{"formula": "Pd6SnTeS", "sg": "I4mm", "xc": "DFT (r2SCAN)", "rigidity modulus [GPa]": 32.4, "Young's modulus (Y) [GPa]": 88.9, "Poisson's coefficient ν": 0.37, "theoretical density [g/cm³]": 9.59, "bulk modulus [GPa]": 117, "universal elastic anisotropy index": 0.09}
{"formula": "ScMg3Pd12", "sg": "P4/mmm", "xc": "DFT (r2SCAN)", "reflectance at 450 nm [%]": 60, "reflectance at 550 nm [%]": 56, "reflectance at 633 nm [%]": 53, "reflectance at 650 nm [%]": 52}
{"formula": "RbLi2(OH)3", "sg": "P21/m", "xc": "DFT (r2SCAN)", "conduction-band effective mass at 5° from [101] [m0]": 0.50, "conduction-band effective mass at 2° from [10−1] [m0]": 0.53, "b-axis electron effective mass [m0]": 0.55}
{"formula": "LaAgO3", "sg": "R-3c", "xc": "DFT (r2SCAN)", "magnetic moment per atom [Bohr magnetons per atom]": 0.0}
{"formula": "Pd3RhTe8", "sg": "C2/m", "xc": "r²SCAN+rVV10", "electronic density of states N(E_F) with SO coupling [per eV per atom]": 0.34}
{"formula": "lacunar spinel GaTa4Se8 (111)", "case": "top layer Ga, then Se", "xc": "DFT (r2SCAN)", "electron work function [eV]": 4.9}
{"formula": "HfTiSi", "sg": "P4/nmm", "xc": "PET-OMat-S (machine-learned potential)", "V/N [Å³/atom]": 17}
{"formula": "CoNi2Cu", "sg": "P4/mmm", "xc": "DFT (r2SCAN)", "C11 [GPa]": 353, "C12 [GPa]": 71.3, "C13 [GPa]": 168, "C33 [GPa]": 278, "C44 [GPa]": 133, "C66 [GPa]": 39.4}
{"formula": "Sc3ZrPd4", "sg": "R-3m", "xc": "DFT (r2SCAN)", "reflectance at 450 nm [%]": 23, "reflectance at 550 nm [%]": 45, "reflectance at 633 nm [%]": 59, "reflectance at 650 nm [%]": 61}
{"formula": "Mg2(SO3)(SO4)", "sg": "P-1", "xc": "DFT (r2SCAN)", "ε_∞": 2.45, "ε_ion": 3.11, "refraction index": 1.57, "birefringence Δn": 0.083, "R (below E_g)": 0.049, "electronic polarisability [Å³ per formula unit]": 11.0}
{"formula": "BaMg2Se3", "sg": "Immm", "xc": "r²SCAN+rVV10", "V/N [Å³/atom]": 26}
{"formula": "BaGeSiS4", "sg": "P21/m", "case": "Ge-site Ga, at the defect's most favorable μ limit", "xc": "r²SCAN+rVV10 with HSE06 band edges", "formation energy at the VBM for charge state +1 [eV]": -0.31, "formation energy at the VBM for charge state 0 [eV]": 1.52, "formation energy at the VBM for charge state -1 [eV]": 3.04}
{"formula": "Cs3Bi7Se12", "sg": "Cm", "xc": "hybrid DFT (HSE06)", "calculated direct gap E_g^dir [eV]": 1.14, "calculated fundamental gap including spin–orbit effects [eV]": 0.53, "calculated SOC-corrected minimum direct gap [eV]": 0.53}
{"formula": "Y2Sb (100)", "sg": "P4/nmm", "case": "11.0 Å thin film", "xc": "DFT (r2SCAN)", "electronic DOS in a window of about ±0.2 eV centered on the Fermi energy [states/eV per atom]": 1.048}
{"formula": "AmOCl", "case": "sheet", "xc": "DFT (PBEsol)", "remark": "doubtful", "electron work function [eV]": 5.1}
{"formula": "SrMnSbF", "sg": "P4/nmm", "case": "at a temperature of 300 K", "xc": "DFT (r2SCAN)", "cubic-to-harmonic force ratio in percent at classical thermal displacements": 22, "% of heat-carrying phonon scattering from 4ph processes": 7, "coherence contribution to lattice thermal conductivity in percent": 2}
{"formula": "Ba7Pd(BO3)6", "sg": "R-3", "xc": "DFT (r2SCAN)", "convex hull distance ΔE_hull [meV/atom]": 0.0, "cohesive energy [eV/atom]": 6.11, "theoretical density [g/cm³]": 5.02}
{"formula": "MgNiO3", "sg": "Pnma", "xc": "r²SCAN+rVV10", "V/N [Å³/atom]": 9}
{"formula": "junction between GaSb and In0.25Al0.6875Ga0.0625As, (001) orientation, at the in-plane lattice constant of AlAs0.55Sb0.45", "xc": "HSE06+SOC", "conduction band step from GaSb to In0.25Al0.6875Ga0.0625As [eV]": -0.122, "valence band step from In0.25Al0.6875Ga0.0625As to GaSb [eV]": 1.16, "calculated bandgap of GaSb [eV]": 0.650, "calculated bandgap of In0.25Al0.6875Ga0.0625As [eV]": 1.69}
{"formula": "ZnSeO4", "sg": "Pnma", "xc": "DFT (r2SCAN)", "electron effective mass along a [m0]": 0.38, "c-axis electron effective mass [m0]": 0.44, "b-axis electron effective mass [m0]": 0.50}
{"formula": "SrPd2ZnGa", "sg": "I-4m2", "xc": "DFT (r2SCAN)", "ε_1 at 633 nm": -13, "ε″(633 nm)": 11}
{"formula": "Rb5H4At", "sg": "C2/m", "xc": "r²SCAN+rVV10", "convex hull distance ΔE_hull [meV/atom]": 47, "theoretical density [g/cm³]": 3.28, "formation energy with SOC [eV/atom]": -0.457}
{"formula": "PrNi2In", "sg": "Pmma", "xc": "DFT (r2SCAN)", "heat of formation [eV/atom]": -0.5}
{"formula": "Mo4MnGaSe8", "sg": "F-43m", "case": "(111) in-plane biaxial strain of -2%", "xc": "BEEF-vdW", "calculated bandgap energy [eV]": 0.0}
{"formula": "La2PtGa (010)", "sg": "P21/m", "case": "6.5 Å thin film", "xc": "DFT (PBEsol)", "electron work function [eV]": 3.2}
{"formula": "La2AgZn3Ga4", "sg": "P-4m2", "xc": "DFT (r2SCAN)", "V/N [Å³/atom]": 20}
{"formula": "WSnS4", "sg": "Pmmn", "case": "2D sheet, 4-layer", "xc": "r²SCAN+rVV10+SOC", "cleavage energy [J/m²]": 0.4}
{"formula": "VSbO2", "sg": "C2/m", "xc": "hybrid DFT (HSE06)", "largest unsigned sphere-projected magnetic moment among vanadium sites [μB]": 1.64}
{"formula": "MnIn2Cr2S6", "sg": "C2/m", "xc": "DFT (r2SCAN)", "lattice vibrational free energy at 50 K [meV/atom]": 34, "lattice vibrational free energy at 100 K [meV/atom]": 31, "lattice vibrational free energy at 200 K [meV/atom]": 15, "lattice vibrational free energy at 298 K [meV/atom]": -13, "lattice vibrational free energy at 600 K [meV/atom]": -138, "lattice vibrational free energy at 1000 K [meV/atom]": -364}
{"formula": "Cu2Au6Al", "sg": "Fmmm", "xc": "DFT (r2SCAN)", "electronic density of states N(E_F) with SO coupling [per eV per atom]": 0.30}
{"formula": "Sc5Zr5As6", "sg": "Amm2", "xc": "DFT (r2SCAN)", "N_3d(E_F) of Sc in states/(eV·Sc atom)": 0.56, "N_4d(E_F) of Zr in states/(eV·Zr atom)": 0.69, "N_4s(E_F) of As in states/(eV·As atom)": 0.007, "N_4p(E_F) of As in states/(eV·As atom)": 0.065}
{"formula": "AlSbO3", "sg": "R-3", "xc": "r²SCAN+rVV10", "calculated bandgap energy [eV]": 3.1}